DFT results

r²SCAN run on K2BaIrO4 (I-4m2) finished: unit cell volume = 281.5 Å³, number of formula units Z = 2
r²SCAN run on La4O5Br2 (P-4m2) finished: unit cell volume = 228.2 Å³, number of atoms in the cell = 11, volume per atom = 20.75 Å³
GFN1-xTB (tight binding) run on CuPt-ordered Ga2PAs finished: unit cell volume (hexagonal axes) = 278.1 Å³, number of atoms in the cell = 12, volume per atom = 23.17 Å³
r²SCAN run on hexagonal Hf2 Ti1 Zn6 (P6/mmm, no. 191) finished: unit cell volume = 144.4 Å³, number of atoms in the cell = 9
r²SCAN run on tetragonal Ag16 B8 Ga6 Po1 S32 Zn1 (I-4, no. 82) finished: unit cell volume = 2450 Å³, number of formula units Z = 2
MACE-MPA-0 (machine-learned potential) run on orthorhombic In4 S2 Se1 Te1 (Fmm2, no. 42) finished: unit cell volume = 958.7 Å³, number of formula units Z = 4
r²SCAN+rVV10 run on tetragonal Bi1 Br6 Sn1 Tl1 (P42nm, no. 102) finished: unit cell volume = 678.8 Å³, number of formula units Z = 2
r²SCAN+rVV10+SOC run on tetragonal Au1 Cu2 Zn1 (I4/mmm, no. 139) finished: unit cell volume (Z = 2) = 106.5 Å³